First-principles data

Crystal & Space group & Functional & Remark & Total spin moment [μB/formula unit] \\
\hline
MoNbAlO7 & C2/m, #12 & r2SCAN+rVV10 & - & 0.00 \\
MnBaLi3N3 & R-3, #148 & r²SCAN & - & 0.00 \\
Ru6LuP4 & P-6m2, #187 & r²SCAN & - & 0.00 \\
Ta2O5 & C2 & r2SCANh & - & 0.00 \\
TaRu2Ge & I4/mmm, #139 & r²SCAN & - & 0.00 \\
VLaKO4 & P4/nmm, #129 & r²SCAN & - & 0.00 \\
InIrZr & P-62m, #189 & r²SCAN & the magnetic order is undecided & 0.08 \\
Ti2AlRbO6 & Immm, #71 & r2SCAN+rVV10 & - & 0.00 \\
PrNiHgH2 & P63/mmc & r²SCAN & 4f moments left out & 0.00 \\
VSe2 & P-3m1 & rev-vdW-DF2 & not the ground state; doubtful & 0.52 \\
Nb3ZrBa5O13 & I4mm, #107 & r²SCAN & - & 0.00 \\
IrY5Te4 & C2/m, #12 & r²SCAN & the magnetic order is undecided & 1.27 \\